1. bilayer NiBr2: r²SCAN+rVV10 work of separation 0.22 J/m², shear stiffness 10.5 GPa/nm, gap between the layers' outermost nuclei 3.297 Å
2. NdPO4 (P21/c): DFT (r2SCAN) rms displacement along one axis at 0 K (Nd) 0.032 Å, rms displacement along one axis at 0 K (P) 0.039 Å, rms displacement along one axis at 0 K (O) 0.057 Å
3. Hf2In5 (P4/mbm): DFT (r2SCAN) electron phonon coupling lambda 0.28, three lowest branches share of lambda 9 %, superconducting temperature 0.00 K, superconducting temperature anisotropic 0.00 K, Sommerfeld coefficient with phonon enhancement 9.2 mJ/(K² mol of formula units), states of both spins at Fermi level 0.44 per eV per atom
4. SrZnSi$_2$O$_6$ (R$\bar{3}$): hybrid DFT (HSE06) computed smallest direct gap 5.737 eV
5. KTlIrF$_6$ (P$\bar{3}$1c): DFT (r2SCAN) mean Bader basin volume (K) 21.6 Å³, mean Bader basin volume (Tl) 32.6 Å³, mean Bader basin volume (Ir) 12.5 Å³, mean Bader basin volume (F) 16.4 Å³
6. Ba$_2$PbAmO$_6$ (P$\bar{1}$): DFT (r2SCAN) volume 16.2 Å³/atom
7. Nb$_6$FePd (I4/mmm): DFT (r2SCAN) energy of formation -0.01 eV/atom
8. Ni$_2$Rh (P2$_1$/m): DFT (r2SCAN) states at the Fermi level per eV per atom of its element (Ni 3d) 0.91, states at the Fermi level per eV per atom of its element (Rh 4d) 0.87
9. WC-type NbN (P-6m2), neutral Nb vacancy, Nb-rich: DFT (r2SCAN) unrelaxed formation energy 5.03 eV, change of net moment 0.0 μB
10. potassium arsenite (Pbcm): r²SCAN+SOC valence spin splitting 0.00 meV, valence spin splitting coefficient α 0.00 eV Å, conduction spin splitting 0.00 meV, conduction spin splitting coefficient α 0.00 eV Å
11. Cu$_2$ZnNiTe$_4$ (I$\bar{4}$2m): r²SCAN+rVV10 volume 25.0 Å³/atom
12. CaGa$_2$Sb$_2$O$_7$ (R32): DFT (r2SCAN) lowest optical phonon at the zone centre (negative if imaginary) 39.84 cm⁻¹, mean electronic relative permittivity 3.587, long-wavelength refractive index (mean over directions) 1.894, birefringence (extraordinary less ordinary index) -0.159
13. Cu$_6$Ga$_6$Sn (Immm): DFT (r2SCAN) permittivity at 633 nm (ε1) -25, permittivity at 633 nm (ε2) 32
14. CaNiGa3 (Cmcm): DFT (r2SCAN) mean Bader charge (Ca) 1.38 e, mean Bader charge (Ni) -0.62 e, mean Bader charge (Ga) -0.25 e
15. orthorhombic lithium hexafluoroferrate, T/K = 300: r²SCAN+U lattice thermal conductivity 2.0 W/(m K), isotopically pure lattice thermal conductivity 2.0 W/(m K), lattice thermal conductivity in 100 nm grains 1.8 W/(m K), lattice thermal diffusivity 0.58 mm²/s, isochoric heat capacity 3.38 MJ/(m³ K), heat capacity weighted anharmonic linewidth percent of frequency 6.7
16. GdPdAl (Pnma): DFT (r2SCAN) electrons per atom (filled shells, Al 3p) 2.2, band centre from the Fermi level (filled shells, Al 3p) -2.67 eV
17. NaNO (P2$_1$/c), F atom occupying an O lattice site (F$_{O}$), Wyckoff 4e, x = 0.03, y = 0.15, z = 0.86: r²SCAN with HSE06 band edges unpaired electrons (charge +1) 0.00, unpaired electrons (charge 0) 1, unpaired electrons (charge -1) 0.00
18. ErSi (Pnma): DFT (r2SCAN) elastic constant (C11) 176 GPa, elastic constant (C12) 69.3 GPa, elastic constant (C13) 51.5 GPa, elastic constant (C22) 196 GPa, elastic constant (C23) 37.6 GPa, elastic constant (C33) 208 GPa
19. TiMoSe$_4$ (Cm), two-dimensional crystal, 1-layer: vdW-DF3-opt2 (remark: doubtful: it includes the strain energy of another functional's geometry) energy of formation -0.71 eV/atom
20. Zr$_2$Co$_3$Si$_5$ (C2/c), neutral Si-on-Co antisite (Si$_{Co}$) (5-fold site), pure-element reservoirs, 40-atom supercell: DFT (r2SCAN) defect formation energy 2.98 eV
21. amorphous Zn41In28Sn24W7 oxide: r²SCAN+rVV10 (remark: a learned potential made the glass) harmonic heat capacity (500 K) 0.455 J/(g K), harmonic heat capacity (600 K) 0.469 J/(g K)
22. LiEuSb (Pnma): r²SCAN+rVV10 elastic constant (C11) 70.4 GPa, elastic constant (C12) 20.9 GPa, elastic constant (C13) 18.7 GPa, elastic constant (C22) 88.3 GPa, elastic constant (C23) 25.7 GPa, elastic constant (C33) 64.7 GPa
23. FrCl$_8$ (C2/m): r²SCAN+rVV10 volume 29.2 Å³/atom
24. BaGa$_2$Se$_4$ (Cccm), Si atom occupying a Ga lattice site (Si$_{Ga}$): r²SCAN+rVV10 with HSE06 band edges (remark: further charges may be stable) transition level above valence band (+1/-1) 2.62 eV, transition level below conduction band (+1/-1) 0.19 eV
25. Ni3MoO4(TeO3)2 (P212121): r²SCAN+U sizes of spin moments (with spin-orbit coupling, Ni) 1.69 μB
26. C$_2$H$_6$MnO$_6$P$_2$ (P$\bar{1}$), T/K = 300: r²SCAN+rVV10 lattice thermal conductivity (a) 2.1 W/(m K), lattice thermal conductivity (b) 2.3 W/(m K), lattice thermal conductivity (c) 1.8 W/(m K)
27. pyrochlore thulium titanate: DFT (r2SCAN) energy of formation -3.69 eV/atom
28. Pd$_5$InAs (P4/mmm): DFT (r2SCAN) phonon-limited resistivity at 300 K 13.0 μΩ cm
29. Co$_2$HfSi (Cmcm): DFT (r2SCAN) bulk over shear modulus 1.52, longitudinal sound speed 5.73 km/s, transverse sound speed 3.39 km/s, mean sound speed 3.76 km/s, Debye temperature 470 K, minimum lattice thermal conductivity 1.2 W/(m K)
30. Sc$_6$Pd$_5$Ge (Immm): DFT (r2SCAN) interband ε2 (0.5 eV) 77, interband ε2 (0.75 eV) 35, interband ε2 (1 eV) 17, interband ε2 (1.25 eV) 12, interband ε2 (1.5 eV) 11, interband ε2 (2 eV) 6.6
31. BaNi$_3$V$_2$O$_8$(OH)$_2$ (R$\bar{3}$m): r²SCAN+U and HSE06 electronic permittivity 3.81, refractive index 1.95, birefringence 0.004, reflectance below the gap 0.104, electronic polarisability 24.1 Å³ per formula unit, highest polar longitudinal frequency 3321 cm-1
32. GeTa$_2$O$_6$ (Cc), Ta self-interstitial (Ta$_{i}$): r²SCAN with HSE06 band edges (remark: further charges may be stable) unpaired electrons (charge +5) 0.00, unpaired electrons (charge +3) 0.00, unpaired electrons (charge +2) 1, unpaired electrons (charge +1) 0.00